DFT (r2SCAN) run on AsO6PtRa [P312] finished: calculated E_g^SOC = 0.00 eV
DFT (r2SCAN) run on Ti10AuSn6 [P-31m] finished: calculated E_g^SOC = 0.00 eV
DFT (r2SCAN) run on TaTi [P21/m] finished: calculated E_g^SOC = 0.00 eV
r2SCAN+rVV10 run on As2LiRb2Sn [Ibam] finished: calculated E_g^SOC = 0.00 eV